PBEsol run on MgVPO6 (Cm) finished: unit cell volume = 214.5 Å³, number of formula units Z = 2, volume per atom = 11.91 Å³
r2SCAN run on tetragonal Bi₄O₁₂Ra₃ (P4/mmm) finished: unit cell volume (19 atoms) = 321.1 Å³, volume per atom = 16.90 Å³
r2SCAN run on antifluorite Rb2S (Fm-3m) finished: unit cell volume (Z = 4) = 469.7 Å³
PBE run on KAgH2O2 (Pm) finished: unit cell volume (6 atoms) = 86.58 Å³
r2SCAN run on cubic AlO₆OsPb₂ (Fm3̄m) finished: unit cell volume (Z = 4) = 471.6 Å³
mBEEF run on monoclinic IrSbTe (P2₁/c) finished: unit cell volume (Z = 4) = 268.5 Å³
r2SCAN+rVV10 run on monoclinic S₂Sb₃Te₂ (C2/m) finished: unit cell volume (14 atoms) = 414.1 Å³
vdW-DF-cx run on hexagonal GaInTe₂ (P6̄m2) finished: unit cell volume (8 atoms) = 264.0 Å³
PBE run on delta-hafnium nitride finished: unit cell volume (Z = 4) = 93.70 Å³
r2SCAN run on monoclinic Br₂FHRb₄ (P2/m) finished: unit cell volume = 258.0 Å³, number of atoms in the cell = 8
r2SCAN+rVV10 run on KNaIn2Po4 (P4/mcc) finished: unit cell volume = 550.6 Å³, number of formula units Z = 2
r2SCAN+rVV10 run on GaS2 (P-4m2) finished: unit cell volume (Z = 1) = 67.98 Å³, volume per atom = 22.66 Å³